Computed values

We ran DFT (PBEsol) on cubic InB₃N₄ (space group P4̄3m) ((001)-plane biaxial strain: -0.75%) and found that its mean electron effective mass is 0.97 m_e.
We ran DFT-LDA on cubic perovskite CsCdF3 (space group Pm-3m) (-1% biaxial strain in the (001) plane) and found that its mean electron effective mass is 0.39 m_e.
As measured, TiO2 (anatase, I41/amd) has an electron mass of 1 m_e (smallest effective mass, slightly oxygen-deficient). We ran DFT-LDA on hexagonal TiO₂ (space group P6₃/mmc) and found that its mean electron effective mass is 0.94 m_e.
When tetragonal LiInO₂ (space group I4₁/amd) ((001)-plane biaxial strain: -1%) is calculated with DFT (PBE), the mean electron effective mass is 0.29 m_e.